Simulation summary

Formula & Space group & Functional & Result \\
\hline
C$_{26}$H$_{32}$N$_{10}$NiS$_{2}$ & No. 2 & r²SCAN+rVV10 & per-atom electron population of the occupied H(1s) states 0.7; normalized first moment of the occupied H 1s projected density of states about the VBM -6.62 eV; per-atom electron population of the occupied S(3p) states 4.4; normalized first moment of the occupied S 3p projected density of states about the VBM -1.98 eV \\
C$_{16}$H$_{14}$F$_{2}$N$_{2}$O$_{2}$ & No. 2 & r²SCAN+rVV10 & per-atom electron population of the occupied N(2p) states 3.8; normalized first moment of the occupied N 2p projected density of states about the VBM -5.96 eV; per-atom electron population of the occupied F(2p) states 5.2; normalized first moment of the occupied F 2p projected density of states about the VBM -5.77 eV \\